Simulation summary

Compound	Symmetry	Theory	Cell volume [Å³]	Number of formula units Z
HfGeSi₂O₈	No. 143	PBEsol	224.9	1